DFT results

compound  space group  functional  result
Nb2O3F3  C2/c  r²SCAN+rVV10  spin polarization P of the electric current (P < 0 for minority spin) 0.00 %; RMS Fermi velocity vF,rms 4.15 10⁵ m/s; smallest principal value of the plasma frequency tensor 2.99 eV; electron mean free path–resistivity product λρ_0 20.4 10⁻¹⁶ Ω m²; resistivity × electron MFP, best axis 18.0 10⁻¹⁶ Ω m²; ρλ along the worst axis 22.2 10⁻¹⁶ Ω m²
CoTa  Pm-3m  DFT-r2SCAN  spin polarization P of the electric current (P < 0 for minority spin) 3 %; smallest principal value of the plasma frequency tensor 3.66 eV; maximum plasma frequency over all directions 3.66 eV; electron mean free path–resistivity product λρ_0 19.9 10⁻¹⁶ Ω m²; resistivity × electron MFP, best axis 19.9 10⁻¹⁶ Ω m²; ρλ along the worst axis 19.9 10⁻¹⁶ Ω m²